InTl$_{3}$K$_{2}$I$_{6}$ (C2, no. 5) by PET-OMAD-S (machine-learned potential) → unit-cell volume (Z = 2) 985.6 Å³
Cr$_{2}$MnTeO$_{8}$ (Cmmm, no. 65) by DFT (PBEsol) (remark: not the ground state) → conventional cell volume (Z = 2) 241.3 Å³
GeF$_{2}$ (P2$_{1}$2$_{1}$2$_{1}$, no. 19) by rev-vdW-DF2 → conventional cell volume 194.4 Å³, number of formula units Z 4
W$_{13}$Ta$_{3}$ (Amm2, no. 38) by r2SCAN meta-GGA → unit cell volume 518.7 Å³, number of atoms in the cell 32
Ho2Ni2Al (Immm) by r2SCAN meta-GGA → unit cell volume (Z = 2) 181.6 Å³
WN (P6$_{3}$/mmc, no. 194) by DFT-LDA → unit cell volume 39.27 Å³, number of atoms in the cell 4
CsVMoCl6 (cesium vanadium molybdenum chloride) (P3m1) by r²SCAN+U → conventional cell volume 293.4 Å³, number of formula units Z 1
ScAgTe$_{2}$ (I$\bar{4}$2d, no. 122) by vdW-DF3-opt1 → cell volume 531.0 Å³, number of atoms in the cell 16
fcc Cu by GFN1-xTB (tight binding) → cell volume (4 atoms) 55.84 Å³
half-Heusler ZnLiAs by DFT-LDA → unit-cell volume (12 atoms) 195.7 Å³, volume per atom 16.31 Å³
CuLi$_{2}$S$_{2}$ (I$\bar{4}$, no. 82) by vdW-DF2 → unit cell volume (20 atoms) 367.9 Å³
TiNb2Ir9 (P-3m1) by r2SCAN meta-GGA → cell volume (Z = 1) 176.4 Å³
ScInN2 (P4/mmm) by DFT (PBEsol) → unit cell volume 47.62 Å³, number of atoms in the cell 4
GaCuMn (P$\bar{6}$2m, no. 189) by PET-OMat-S (machine-learned potential) → unit cell volume 121.3 Å³, number of atoms in the cell 9
BaFCl (F$\bar{4}$3m, no. 216) by PBE+D3 → cell volume 329.7 Å³, number of atoms in the cell 12
BiAlSr$_{2}$O$_{6}$ (Fm$\bar{3}$m, no. 225) by DFT (PBE) → cell volume V 520.8 Å³, number of atoms in the cell 40
Cu$_{4}$Ag (P4/mmm, no. 123) by DFT (PBEsol) → cell volume V (Z = 2) 124.4 Å³
CsAgC4Cl2 (P21/m) by r²SCAN+rVV10 → unit-cell volume (32 atoms) 592.6 Å³
Bi$_{4}$Au$_{2}$YSm (P4mm, no. 99) by DFT (PBEsol) → unit cell volume (Z = 1) 205.0 Å³, volume per atom 25.63 Å³
NaSiBO$_{4}$ (P6$_{3}$, no. 173) by r2SCAN meta-GGA → unit cell volume 571.2 Å³, number of formula units Z 8
BeWN2 (R3m) by r²SCANh → volume of the conventional unit cell (hexagonal axes) 105.6 Å³, number of formula units Z 3
Ga$_{2}$LiNaGe$_{2}$Se$_{8}$ (P$\bar{4}$, no. 81) by r²SCAN+rVV10 → volume of the conventional unit cell (14 atoms) 366.4 Å³
LaPdP (F-43m) by AM05 → unit-cell volume 266.6 Å³, number of atoms in the cell 12
Tl2SbBi (I-42d) by mBEEF → unit cell volume 617.0 Å³, number of formula units Z 4, volume per atom 38.56 Å³